Rb6Mn3Br14 (P3) by r2SCAN+U+rVV10 => cell volume V (Z = 1) 831.2 Å³
LiInTe₂ (lithium indium telluride) (I4/mcm) by DFT-r2SCAN => unit-cell volume (16 atoms) 478.6 Å³, volume per atom 29.91 Å³
magnesium aluminum silicide (MgAlSi) (P4/nmm) by DFT-PBEsol => volume of the unit cell (6 atoms) 107.0 Å³
Cd4HgSe2Te3 (Imm2) by DFT (LDA) => unit cell volume 615.9 Å³, number of atoms in the cell 20
NaAlSiSe₄ (I4̄) by optB88-vdW => unit cell volume 368.9 Å³, number of atoms in the cell 14
intermetallic Ti₃Bi (Pm3̄n) by DFT-PBEsol => cell volume (Z = 2) 143.5 Å³
intermetallic MoRh₂Zn (P4/mmm) by DFT-PBEsol => volume of the unit cell (4 atoms) 54.98 Å³
intermetallic TaTiNi₂ (P4/mmm) by DFT (LDA) => cell volume (4 atoms) 52.93 Å³, volume per atom 13.23 Å³
Y4Ge (I4/mmm) by DFT-r2SCAN => conventional cell volume 332.8 Å³, number of formula units Z 2
intermetallic LuMgPd (P6̄2m) by DFT-r2SCAN => unit-cell volume (9 atoms) 185.0 Å³, volume per atom 20.56 Å³
sodium strontium chromium hydride (NaSrCrH₆) (F4̄3m) by DFT-r2SCAN => unit cell volume 420.8 Å³, number of atoms in the cell 36
CsKMgSnS₄ (I222) by DFT-r2SCAN => cell volume (Z = 2) 447.2 Å³
orthorhombic calcium titanate (Pnma) by DFT-r2SCAN => volume of the conventional unit cell 222.8 Å³, number of formula units Z 4
La₂Ru₂Ir₂As₃P (C2) by MACE-MPA-0 (machine-learned potential) (remark: doubtful: it relaxed to a cell whose proportions differ from the given one's by over 8%) => unit-cell volume 372.8 Å³, number of formula units Z 2
indium germanide (InGe₂) (I4/mmm) by DFT (LDA) => cell volume (Z = 2) 122.6 Å³, volume per atom 20.43 Å³
intermetallic Nb₂Al₃ (P4/m) by optB88-vdW => cell volume (10 atoms) 165.1 Å³
Li₂GeO₃ (lithium metagermanate) (Cmc2₁) by MACE-MPA-0 (machine-learned potential) => unit cell volume 267.1 Å³, number of formula units Z 4, volume per atom 11.13 Å³
Hf3NbRh2 (P4/mmm) by vdW-DF2 => cell volume 116.2 Å³, number of atoms in the cell 6
LuGaCO (R3̄m) by DFT-r2SCAN => conventional cell volume (hexagonal axes) 312.4 Å³, number of atoms in the cell 24
ScNi5 (P6/mmm) by DFT-r2SCAN => unit cell volume 74.94 Å³, number of formula units Z 1, volume per atom 12.49 Å³
thulium magnesium germanide (Tm₂MgGe₂) (P4/mbm) by DFT-r2SCAN => unit cell volume (Z = 2) 213.2 Å³
zirconium niobium phosphide (ZrNbP) (Pnma) by DFT-r2SCAN => volume of the unit cell (12 atoms) 205.1 Å³
Si₃GeO₈ (P1) by PET-OMat-S (machine-learned potential) => unit cell volume 191.4 Å³, number of formula units Z 1
GeSe2 (P3121) by WC => unit cell volume 244.9 Å³, number of atoms in the cell 9
Mo₃S₄Se₂ (Cm) by PBE+D3(BJ) => unit cell volume 327.0 Å³, number of formula units Z 2
CuInPCl (P6̄m2) by DFT-PBE => unit cell volume (4 atoms) 96.18 Å³
HfTi2N2 (C2/m) by DFT-HSE06 => conventional cell volume (10 atoms) 121.9 Å³, volume per atom 12.19 Å³
HfCl₄ (hafnium tetrachloride) (P2/c) by PET-OMAD-S+D3(BJ) (machine-learned potential) => unit cell volume (Z = 2) 253.9 Å³
intermetallic VMoIrRh (Pmmm) by DFT-PBEsol => volume of the conventional unit cell 55.48 Å³, number of formula units Z 1, volume per atom 13.87 Å³
Pb₂SSe (P4/nmm) by DFT-r2SCAN => unit-cell volume 224.9 Å³, number of formula units Z 2, volume per atom 28.12 Å³
aluminum nickel phosphide (AlNiP) (P4/nmm) by DFT-HSE06 => cell volume 78.03 Å³, number of formula units Z 2, volume per atom 13.01 Å³
Cs2P3 (Fmmm) by DFT-PBE => unit cell volume (Z = 8) 1491 Å³